europium ruthenium oxide (Eu₅Ru₂O₁₂) [C2/m, monoclinic], Mössbauer hyperfine parameters of 151Eu | r²SCAN | mean isomer shift δ with respect to EuF₃ 1.3 mm/s